Calculated properties

1. ScZrTiIn [No. 129]: r²SCAN field gradient Vzz (Sc) -1.49 ×10²¹ V/m², field gradient's asymmetry (Sc) 0.07, quadrupole coupling size (Sc) 7.93 MHz, highest NQR line (Sc) 1.70 MHz, field gradient Vzz (Zr) -2.37 ×10²¹ V/m², field gradient's asymmetry (Zr) 0.20
2. Ca8Al2Bi [No. 71]: r²SCAN states at the Fermi level per eV per atom of its element (Ca 3d) 0.46, states at the Fermi level per eV per atom of its element (Al 3p) 0.20, states at the Fermi level per eV per atom of its element (Bi 6s) 0.022, states at the Fermi level per eV per atom of its element (Bi 6p) 0.081
3. Ti gate on amorphous HfO2: r²SCAN with HSE06 band edges (remark: a learned potential made the glass; doubtful) hole barrier 4.33 eV
4. VS2 [P63mc]: BEEF-vdW formation energy -0.89 eV per atom